Simulation summary

Ga6Ca5O14 in Cmc2_1, orthorhombic
functional: r²SCAN
strongest Raman line: 676 cm-1
strongest Raman line percent of area: 17
strongest Raman line efficiency: 34 ×10⁻⁹ per cm per sr
total Raman efficiency: 200 ×10⁻⁹ per cm per sr
mean electronic permittivity: 3.23

AgPd4Mn in P4/mmm, tetragonal
functional: r²SCAN
bulk modulus: 153 GPa